Calculated properties

Calculations on TaW2 (Fmmm) with r²SCAN+SOC yield a volume of the unit cell of 197.6 Å³ and a number of atoms in the cell of 12.